Calculated properties

compound; space group; functional; result
Li2Fe2NpO6; C2/m; r2SCAN+U shifted to the HSE06 gap; "RI (589 nm, ⊥ bc plane) 2.11; refractive index along the c axis at 589 nm 2.52; refractive index at 589 nm for light polarized along b 2.66"
CsF6NaW; P-31c; r2SCAN+U shifted to the HSE06 gap; "n_o(589 nm) 1.47; refractive index along the c axis at 589 nm 1.46"
K2NaNbO4; I-4; r2SCAN shifted to the HSE06 gap; "n_o(589 nm) 1.72; refractive index along the c axis at 589 nm 1.70"
C21H14N2O2; P-1; r2SCAN+rVV10 shifted to the HSE06 gap; "refractive index at 589 nm for light polarized at 44° to a 2.84; refractive index at 589 nm for light polarized at 46° to a 1.78; refractive index at 589 nm in a direction 49° from the b axis 2.37"
F8H2Na2Pd; C2/m; r2SCAN shifted to the HSE06 gap; "n (λ = 589 nm, E nearly ⊥ bc) 1.59; refractive index at 589 nm for light polarized along b 1.59; 589 nm refractive index for polarization 6° off the c-axis 1.61"
C4H7ONICl; P-1; r2SCAN+rVV10 shifted to the HSE06 gap; "refractive index at 589 nm for light polarized at 50° to a 1.62; 589 nm refractive index for polarization 33° off the c-axis 1.68; refractive index at 589 nm for light polarized at 40° to a 2.16"
Cs3GdO3; C2/m; r2SCAN+rVV10 shifted to the HSE06 gap; "589 nm refractive index for polarization 35° off the c-axis 1.83; refractive index at 589 nm for light polarized along b 1.86; refractive index at 589 nm for light polarized at 45° to a 1.90"
MgZnSe2; R3m; r2SCAN+rVV10 shifted to the HSE06 gap; "n_o(589 nm) 2.41; refractive index along the c axis at 589 nm 2.37"
PmCuMgSe3; P21/m; r2SCAN shifted to the HSE06 gap; "refractive index at 589 nm for light polarized at 31° to a 2.89; refractive index at 589 nm for light polarized along b 3.04; 589 nm refractive index for polarization 18° off the c-axis 3.09"
Cs2Bi2ZnS5; Pnma; r2SCAN shifted to the HSE06 gap with spin–orbit coupling; "RI at 589 nm (along a) 2.76; refractive index at 589 nm for light polarized along b 3.19; refractive index along the c axis at 589 nm 3.22"
Cs4Mg2PbSn; Amm2; r2SCAN shifted to the HSE06 gap with spin–orbit coupling; "RI at 589 nm (along a) 2.85; refractive index at 589 nm for light polarized along b 2.44; refractive index along the c axis at 589 nm 2.82"
PuBr2Cl6; C2/c; r2SCAN+rVV10 shifted to the HSE06 gap; "RI at 589 nm (along a) 1.86; refractive index at 589 nm for light polarized along b 2.21; refractive index at 589 nm normal to the ab plane 2.42"
LiSe3TlZr; P21/m; r2SCAN+rVV10 shifted to the HSE06 gap; "refractive index at 589 nm for light polarized at 4° to a 3.13; refractive index at 589 nm nearly normal to the ab plane 3.52; refractive index at 589 nm for light polarized along b 4.36"
CuOTl; I-4m2; r2SCAN shifted to the HSE06 gap; "n_o(589 nm) 3.61; refractive index along the c axis at 589 nm 2.93"
olivine-type GeNaO4Yb; -; r2SCAN shifted to the HSE06 gap; "RI at 589 nm (along a) 1.67; refractive index at 589 nm for light polarized along b 1.65; refractive index along the c axis at 589 nm 1.66"
BiInNa4O6; C2; r2SCAN shifted to the HSE06 gap; "refractive index at 589 nm nearly normal to the ab plane 1.91; refractive index at 589 nm for light polarized along b 1.97; refractive index at 589 nm for light polarized at 4° to a 1.97"
CdHF3; P21/c; r2SCAN shifted to the HSE06 gap; "589 nm refractive index for polarization 7° off the c-axis 1.50; refractive index at 589 nm for light polarized along b 1.53; n (λ = 589 nm, E nearly ⊥ bc) 1.57"
K2LaCeO4; P2/m; r2SCAN+U shifted to the HSE06 gap; "refractive index at 589 nm normal to the ab plane 1.80; refractive index at 589 nm for light polarized along b 1.90; RI at 589 nm (along a) 1.90"
PbZnF6; R-3; r2SCAN shifted to the HSE06 gap; "n_o(589 nm) 1.62; refractive index along the c axis at 589 nm 1.64"
Na2ScCl5; Cmcm; r2SCAN+rVV10 shifted to the HSE06 gap; "RI at 589 nm (along a) 1.64; refractive index at 589 nm for light polarized along b 1.68; refractive index along the c axis at 589 nm 1.69"
CoH4Mg2; Cmcm; r2SCAN shifted to the HSE06 gap; "RI at 589 nm (along a) 2.80; refractive index at 589 nm for light polarized along b 3.56; refractive index along the c axis at 589 nm 3.58"
C5H3AgN6; P21/c; r2SCAN+rVV10 shifted to the HSE06 gap; "refractive index at 589 nm for light polarized at 9° to a 1.71; refractive index at 589 nm for light polarized along b 2.17; refractive index at 589 nm nearly normal to the ab plane 2.32"
C10H7ClN4; P-1; r2SCAN+rVV10 shifted to the HSE06 gap; "refractive index at 589 nm for light polarized at 35° to a 1.59; refractive index at 589 nm in a direction 44° from the b axis 2.05; 589 nm refractive index for polarization 15° off the c-axis 2.26"
Cl3ITc; Cc; r2SCAN+rVV10 shifted to the HSE06 gap; "refractive index at 589 nm in a direction 56° from the b axis 2.81; refractive index at 589 nm in a direction 40° from the b axis 2.90; refractive index at 589 nm for light polarized at 18° to a 3.33"